First-principles data

Within LDA, Bi2 Sc3 Te1 (C2/m, #12) is found to have a volume of the conventional unit cell of 297.8 Å³, a number of formula units Z of 2 and a volume per atom of 24.81 Å³. C1 Se1 Ta2 Te1 (Cm, #8) was studied in rVV10, where its volume of the conventional unit cell (10 atoms) equals 190.1 Å³ and its volume per atom equals 19.01 Å³. Within PBEsol, Bi1 Sc1 Zn1 (P4/nmm, #129) is found to have a volume of the conventional unit cell (Z = 2) of 136.2 Å³ and a volume per atom of 22.70 Å³. Within PBE+D3(BJ), Bi1 S1 Sb1 Te2 (R3m, #160) is found to have a volume of the conventional unit cell (hexagonal axes, 15 atoms) of 443.8 Å³ and a volume per atom of 29.59 Å³. trisodium vanadate (Na3VO4) (I-42m, #121) was studied in PET-MAD-S 1.6 (machine-learned potential), where its volume of the conventional unit cell (16 atoms) equals 235.3 Å³. Within r2SCAN, In1 Nb2 Sn1 (Pm, #6) is found to have a volume of the conventional unit cell of 1549 Å³ and a number of atoms in the cell of 72. Within r2SCAN, Ag1 Cu1 La2 Si2 (P-6m2, #187) is found to have a volume of the conventional unit cell of 135.9 Å³ and a number of atoms in the cell of 6. ordered BaSe0.5Te0.5 (R3m, #160) was studied in LDA, where its volume of the conventional unit cell (hexagonal axes, 12 atoms) equals 448.2 Å³. Within r2SCAN, BaMnTaN3 (P21/c) is found to have a volume of the conventional unit cell (24 atoms) of 387.1 Å³. Within r2SCAN-L, cubic BaFeO3 (Pm-3m) is found to have a volume of the conventional unit cell of 60.73 Å³ and a number of atoms in the cell of 5. Within r2SCAN, Cu1 La1 Pd2 (Pnma, #62) is found to have a volume of the conventional unit cell (16 atoms) of 299.2 Å³ and a volume per atom of 18.70 Å³. Br2 Cd1 F1 Rb1 (P21/m, #11) was studied in r2SCAN+rVV10, where its volume of the conventional unit cell (Z = 2) equals 271.7 Å³. Within MACE-MPA-0 (machine-learned potential), CdHgO2 (I-42d) is found to have a volume of the conventional unit cell of 287.0 Å³ and a number of formula units Z of 4. Within r2SCAN, Lu3 N4 Y1 (P4/mmm, #123) is found to have a volume of the conventional unit cell (8 atoms) of 109.1 Å³ and a volume per atom of 13.64 Å³. Hf1 Mo1 Nb1 (P3m1, #156) was studied in PBEsol, where its volume of the conventional unit cell (3 atoms) equals 53.32 Å³ and its volume per atom equals 17.77 Å³. Within PET-OMat-S (machine-learned potential), A15 Ti3Hg is found to have a volume of the conventional unit cell of 140.6 Å³ and a number of formula units Z of 2.